Zr4Pd5In in P4/mmm / r2SCAN+SOC / formation energy per atom -0.61 eV per atom
AgPt2Se4 in P2/m / DFT-r2SCAN / formation energy per atom -0.37 eV per atom
Ti2Rh9Cu in P4/mmm / DFT-r2SCAN / formation energy per atom -0.43 eV per atom
SrB4O7 in Pmn21 / B3LYP / formation energy per atom -2.81 eV per atom; vs measured: formation enthalpy -3332.6 kJ/mol (orthorhombic, 298 K)
HfZr2Pd4Sb4 in I-42m / DFT-r2SCAN / formation energy per atom -0.81 eV per atom
Hf2WTiO8 in Cmm2 / DFT-r2SCAN / formation energy per atom -3.15 eV per atom
Ag4In3SnSb4 in Pm / DFT-PBEsol / formation energy per atom 0.03 eV per atom
Sn4CdSe5 in I4/m / DFT-r2SCAN / formation energy per atom -0.44 eV per atom
VGe3S8 in Immm / DFT-HSE06 (remark: not the ground state; doubtful) / formation energy per atom -0.20 eV per atom
Y2AuGa3 in P3m1 / DFT-r2SCAN / formation energy per atom -0.82 eV per atom
CuPu3S6 in Cmc21 / DFT-r2SCAN / formation energy per atom -1.69 eV per atom
Sr3LaCu4O8 in Pmc21 / r2SCAN+U / formation energy per atom -2.12 eV per atom